DFT results

## shandite-type Ni3Pb2Se2 in R-3m
r2SCAN+rVV10 results
formation energy: -0.3 eV per atom

## CaMg2C3N6 in C2/m
DFT-PBEsol results
formation energy: -0.8 eV per atom

## orthorhombic In$_{3}$La$_{7}$Ca$_{2}$N$_{3}$ in Cmmm
DFT-PBE results
formation energy: -0.8 eV per atom

## orthorhombic BPSe$_{4}$ in I222
rev-vdW-DF2 results
formation energy: 0.0 eV per atom

## hexagonal SnNaN in P6$_{3}$mc
optB86b-vdW results
formation energy: -0.2 eV per atom

## monoclinic ZrSc in C2/m
DFT-r2SCAN results
formation energy: 0.0 eV per atom

## trigonal BeOsRuO in P3m1
DFT-r2SCAN results
formation energy: -1.4 eV per atom

## rhombohedral MgLiF$_{3}$ in R$\bar{3}$c
r2SCAN0 results
formation energy: -3.6 eV per atom

## orthorhombic IrTh$_{2}$Ge$_{4}$ in Amm2
DFT-r2SCAN results
formation energy: -0.7 eV per atom

## tetragonal MnSrAsF in P4/nmm
DFT-r2SCAN results
formation energy: -2.2 eV per atom

## ThMnH8 in Amm2
DFT-r2SCAN results
formation energy: -0.2 eV per atom

## triclinic Cr$_{3}$Ga$_{2}$O$_{8}$ in P$\bar{1}$
r2SCAN+U results
formation energy: -2.2 eV per atom